Calculated properties

LiCuGa2Te4 (space group I-4) | r²SCAN+rVV10, harmonic | highest frequency in the r²SCAN phonon dispersion 367 cm-1 | vib. entropy (298 K, r2SCAN) 308.0 J/(mol K) | r2SCAN most negative phonon frequency (0 if no imaginary modes) 0 cm-1 | square root of the one-axis MSD of tellurium atoms at 0 K calculated with the r²SCAN functional 0.0409 Å | tellurium phonon band centre ωav (r2SCAN) 110 cm-1 | Te-sublattice mean force constant at the r2SCAN level 119 N/m
TaSe3 (space group P2_1/m) | r²SCAN+rVV10, harmonic | highest frequency in the r²SCAN phonon dispersion 267 cm-1 | vib. entropy (298 K, r2SCAN) 136.8 J/(mol K) | most negative phonon frequency with r2SCAN+rVV10 (imaginary shown as negative, 0 if no mode is imaginary) 0 cm-1
Th2BI2 (space group R-3m) | r²SCAN+rVV10, harmonic | highest frequency in the r²SCAN phonon dispersion 422 cm-1 | vib. entropy (298 K, r2SCAN) 204.0 J/(mol K) | most negative phonon frequency with r2SCAN+rVV10 (imaginary shown as negative, 0 if no mode is imaginary) 0 cm-1
Y10Sn3Te3 (space group P-62m) | r²SCAN+rVV10, harmonic | highest frequency in the r²SCAN phonon dispersion 211 cm-1 | vib. entropy (298 K, r2SCAN) 635 J/(mol K) | r2SCAN most negative phonon frequency (0 if no imaginary modes) 0 cm-1 | square root of the one-axis MSD of tin atoms at 0 K calculated with the r²SCAN functional 0.0369 Å | tin phonon band centre ωav (r2SCAN) 119 cm-1 | Sn-sublattice mean force constant at the r2SCAN level 110 N/m
CuGa3As2Te2 (space group P-4m2) | r²SCAN+rVV10, harmonic | highest frequency in the r²SCAN phonon dispersion 272 cm-1 | vib. entropy (298 K, r2SCAN) 287.2 J/(mol K) | r2SCAN most negative phonon frequency (0 if no imaginary modes) 0 cm-1 | square root of the one-axis MSD of tellurium atoms at 0 K calculated with the r²SCAN functional 0.0378 Å | tellurium phonon band centre ωav (r2SCAN) 126 cm-1 | Te-sublattice mean force constant at the r2SCAN level 148 N/m
Ni3GaTe2 (space group P6_3/mmc) | r²SCAN+rVV10, harmonic | highest frequency in the r²SCAN phonon dispersion 332 cm-1 | vib. entropy (298 K, r2SCAN) 210.6 J/(mol K) | most negative phonon frequency with r2SCAN+rVV10 (imaginary shown as negative, 0 if no mode is imaginary) 0 cm-1
Bi3OTe3 (space group P6_3/m) | r²SCAN+rVV10, harmonic | highest frequency in the r²SCAN phonon dispersion 434 cm-1 | vib. entropy (298 K, r2SCAN) 333.9 J/(mol K) | r2SCAN most negative phonon frequency (0 if no imaginary modes) 0 cm-1 | tellurium phonon band centre ωav (r2SCAN) 82 cm-1 | Te-sublattice mean force constant at the r2SCAN level 58 N/m
SbSiTe3 (space group R-3) | r²SCAN+rVV10, harmonic | highest frequency in the r²SCAN phonon dispersion 498 cm-1 | vib. entropy (298 K, r2SCAN) 213.0 J/(mol K) | r2SCAN most negative phonon frequency (0 if no imaginary modes) 0 cm-1 | square root of the one-axis MSD of antimony atoms at 0 K calculated with the r²SCAN functional 0.0447 Å | antimony phonon band centre ωav (r2SCAN) 92 cm-1 | Sb-sublattice mean force constant at the r2SCAN level 73 N/m
Ag2TeS3 (space group Cc) | r²SCAN+rVV10, harmonic | highest frequency in the r²SCAN phonon dispersion 364 cm-1 | vib. entropy (298 K, r2SCAN) 243.0 J/(mol K) | r2SCAN most negative phonon frequency (0 if no imaginary modes) 0 cm-1 | square root of the one-axis MSD of silver atoms at 0 K calculated with the r²SCAN functional 0.0569 Å | silver phonon band centre ωav (r2SCAN) 67 cm-1 | Ag-sublattice mean force constant at the r2SCAN level 43 N/m
PbHo5Te4 (space group I4/m) | r²SCAN+rVV10, harmonic | highest frequency in the r²SCAN phonon dispersion 151 cm-1 | vib. entropy (298 K, r2SCAN) 460 J/(mol K) | r2SCAN most negative phonon frequency (0 if no imaginary modes) 0 cm-1 | square root of the one-axis MSD of tellurium atoms at 0 K calculated with the r²SCAN functional 0.0371 Å | tellurium phonon band centre ωav (r2SCAN) 117 cm-1 | Te-sublattice mean force constant at the r2SCAN level 113 N/m
La5Sb4Te (space group Immm) | r²SCAN+rVV10, harmonic | highest frequency in the r²SCAN phonon dispersion 147 cm-1 | vib. entropy (298 K, r2SCAN) 435 J/(mol K) | r2SCAN most negative phonon frequency (0 if no imaginary modes) 0 cm-1 | square root of the one-axis MSD of tellurium atoms at 0 K calculated with the r²SCAN functional 0.0383 Å | tellurium phonon band centre ωav (r2SCAN) 101 cm-1 | Te-sublattice mean force constant at the r2SCAN level 82 N/m
Y2N (space group R-3m) | r²SCAN+rVV10, harmonic | highest frequency in the r²SCAN phonon dispersion 402 cm-1 | vib. entropy (298 K, r2SCAN) 82.5 J/(mol K) | most negative phonon frequency with r2SCAN+rVV10 (imaginary shown as negative, 0 if no mode is imaginary) 0 cm-1
RuTeSe (space group P2_13) | r²SCAN+rVV10, harmonic | highest frequency in the r²SCAN phonon dispersion 284 cm-1 | vib. entropy (298 K, r2SCAN) 89.1 J/(mol K) | r2SCAN most negative phonon frequency (0 if no imaginary modes) 0 cm-1 | square root of the one-axis MSD of tellurium atoms at 0 K calculated with the r²SCAN functional 0.0302 Å | tellurium phonon band centre ωav (r2SCAN) 165 cm-1 | Te-sublattice mean force constant at the r2SCAN level 224 N/m
Sc4SiTe3 (space group P2/c) | r²SCAN+rVV10, harmonic | highest frequency in the r²SCAN phonon dispersion 348 cm-1 | vib. entropy (298 K, r2SCAN) 272.8 J/(mol K) | r2SCAN most negative phonon frequency (0 if no imaginary modes) 0 cm-1 | square root of the one-axis MSD of tellurium atoms at 0 K calculated with the r²SCAN functional 0.0375 Å | tellurium phonon band centre ωav (r2SCAN) 110 cm-1 | Te-sublattice mean force constant at the r2SCAN level 107 N/m
Sc2SbTe (space group P6_3/mmc) | r²SCAN+rVV10, harmonic | highest frequency in the r²SCAN phonon dispersion 234 cm-1 | vib. entropy (298 K, r2SCAN) 142.8 J/(mol K) | r2SCAN most negative phonon frequency (0 if no imaginary modes) 0 cm-1 | square root of the one-axis MSD of tellurium atoms at 0 K calculated with the r²SCAN functional 0.0366 Å | tellurium phonon band centre ωav (r2SCAN) 111 cm-1 | Te-sublattice mean force constant at the r2SCAN level 102 N/m
TlBaAg2Te4 (space group I4mm) | r²SCAN+rVV10, harmonic | highest frequency in the r²SCAN phonon dispersion 133 cm-1 | vib. entropy (298 K, r2SCAN) 424.0 J/(mol K) | r2SCAN most negative phonon frequency (0 if no imaginary modes) 0 cm-1 | square root of the one-axis MSD of tellurium atoms at 0 K calculated with the r²SCAN functional 0.0434 Å | tellurium phonon band centre ωav (r2SCAN) 88 cm-1 | Te-sublattice mean force constant at the r2SCAN level 66 N/m
Er2SI2 (space group R-3m) | r²SCAN+rVV10, harmonic | highest frequency in the r²SCAN phonon dispersion 328 cm-1 | vib. entropy (298 K, r2SCAN) 200.5 J/(mol K) | most negative phonon frequency with r2SCAN+rVV10 (imaginary shown as negative, 0 if no mode is imaginary) 0 cm-1
InSbTe3 (space group R3m) | r²SCAN+rVV10, harmonic | highest frequency in the r²SCAN phonon dispersion 170 cm-1 | vib. entropy (298 K, r2SCAN) 242.0 J/(mol K) | r2SCAN most negative phonon frequency (0 if no imaginary modes) 0 cm-1 | antimony phonon band centre ωav (r2SCAN) 91 cm-1 | Sb-sublattice mean force constant at the r2SCAN level 70 N/m
Tl2Ag2GeTe4 (space group Fmm2) | r²SCAN+rVV10, harmonic | highest frequency in the r²SCAN phonon dispersion 226 cm-1 | vib. entropy (298 K, r2SCAN) 486.9 J/(mol K) | r2SCAN most negative phonon frequency (0 if no imaginary modes) 0 cm-1 | tellurium phonon band centre ωav (r2SCAN) 91 cm-1 | Te-sublattice mean force constant at the r2SCAN level 82 N/m
VBO4 (space group I-4) | r²SCAN+rVV10, harmonic | highest frequency in the r²SCAN phonon dispersion 1126 cm-1 | vib. entropy (298 K, r2SCAN) 88.8 J/(mol K) | r2SCAN most negative phonon frequency (0 if no imaginary modes) 0 cm-1 | ρc_v at 298 K (r2SCAN+vdW, harmonic) 1.893 MJ/(m³·K)
Zr3Ag4Zn2 (space group Cccm) | r²SCAN+rVV10, harmonic | highest frequency in the r²SCAN phonon dispersion 237 cm-1 | vib. entropy (298 K, r2SCAN) 331.2 J/(mol K) | r2SCAN most negative phonon frequency (0 if no imaginary modes) 0 cm-1 | RMS displacement of Zn along one axis at 0 K (r2SCAN+rVV10) 0.0446 Å | zinc phonon band centre ωav (r2SCAN) 145 cm-1 | Zn-sublattice mean force constant at the r2SCAN level 88 N/m
Y2SnSe (space group I4_1/amd) | r²SCAN+rVV10, harmonic | highest frequency in the r²SCAN phonon dispersion 197 cm-1 | vib. entropy (298 K, r2SCAN) 152.0 J/(mol K) | r2SCAN most negative phonon frequency (0 if no imaginary modes) 0 cm-1 | square root of the one-axis MSD of tin atoms at 0 K calculated with the r²SCAN functional 0.0361 Å | tin phonon band centre ωav (r2SCAN) 129 cm-1 | Sn-sublattice mean force constant at the r2SCAN level 132 N/m
Bi2(SeO3)2(SeO4) (space group C2/c) | r²SCAN+rVV10, harmonic | highest frequency in the r²SCAN phonon dispersion 918 cm-1 | vib. entropy (298 K, r2SCAN) 369 J/(mol K) | r2SCAN most negative phonon frequency (0 if no imaginary modes) 0 cm-1 | ρc_v at 298 K (r2SCAN+vdW, harmonic) 2.193 MJ/(m³·K)
La4O4Se3 (space group Amm2) | r²SCAN+rVV10, harmonic | highest frequency in the r²SCAN phonon dispersion 528 cm-1 | vib. entropy (298 K, r2SCAN) 332 J/(mol K) | r2SCAN most negative phonon frequency (0 if no imaginary modes) 0 cm-1 | ρc_v at 298 K (r2SCAN+vdW, harmonic) 1.772 MJ/(m³·K)
Zn5TeSe4 (space group I-4m2) | r²SCAN+rVV10, harmonic | highest frequency in the r²SCAN phonon dispersion 243 cm-1 | vib. entropy (298 K, r2SCAN) 369 J/(mol K) | r2SCAN most negative phonon frequency (0 if no imaginary modes) 0 cm-1 | square root of the one-axis MSD of tellurium atoms at 0 K calculated with the r²SCAN functional 0.0385 Å | tellurium phonon band centre ωav (r2SCAN) 125 cm-1 | Te-sublattice mean force constant at the r2SCAN level 147 N/m
Ba3Zn2Sb4 (space group C2/m) | r²SCAN+rVV10, harmonic | highest frequency in the r²SCAN phonon dispersion 185 cm-1 | vib. entropy (298 K, r2SCAN) 414.0 J/(mol K) | r2SCAN most negative phonon frequency (0 if no imaginary modes) 0 cm-1 | RMS displacement of Zn along one axis at 0 K (r2SCAN+rVV10) 0.051 Å | zinc phonon band centre ωav (r2SCAN) 116 cm-1 | Zn-sublattice mean force constant at the r2SCAN level 56 N/m
CdSnSbAs (space group Cc) | r²SCAN+rVV10, harmonic | highest frequency in the r²SCAN phonon dispersion 223 cm-1 | vib. entropy (298 K, r2SCAN) 168.8 J/(mol K) | r2SCAN most negative phonon frequency (0 if no imaginary modes) 0 cm-1 | antimony phonon band centre ωav (r2SCAN) 120 cm-1 | Sb-sublattice mean force constant at the r2SCAN level 127 N/m
Ag4HgGe2S7 (space group Cc) | r²SCAN+rVV10, harmonic | highest frequency in the r²SCAN phonon dispersion 428 cm-1 | vib. entropy (298 K, r2SCAN) 536 J/(mol K) | r2SCAN most negative phonon frequency (0 if no imaginary modes) 0 cm-1 | square root of the one-axis MSD of silver atoms at 0 K calculated with the r²SCAN functional 0.0578 Å | silver phonon band centre ωav (r2SCAN) 70 cm-1 | Ag-sublattice mean force constant at the r2SCAN level 50 N/m
NiAs-type ScTe (space group P6_3/mmc) | r²SCAN+rVV10, harmonic | highest frequency in the r²SCAN phonon dispersion 223 cm-1 | vib. entropy (298 K, r2SCAN) 73.0 J/(mol K) | r2SCAN most negative phonon frequency (0 if no imaginary modes) 0 cm-1 | square root of the one-axis MSD of tellurium atoms at 0 K calculated with the r²SCAN functional 0.0368 Å | tellurium phonon band centre ωav (r2SCAN) 116 cm-1 | Te-sublattice mean force constant at the r2SCAN level 117 N/m
AgCu2SbTe4 (space group I-42m) | r²SCAN+rVV10, harmonic | highest frequency in the r²SCAN phonon dispersion 184 cm-1 | vib. entropy (298 K, r2SCAN) 357.6 J/(mol K) | r2SCAN most negative phonon frequency (0 if no imaginary modes) 0 cm-1 | square root of the one-axis MSD of antimony atoms at 0 K calculated with the r²SCAN functional 0.0405 Å | antimony phonon band centre ωav (r2SCAN) 124 cm-1 | Sb-sublattice mean force constant at the r2SCAN level 135 N/m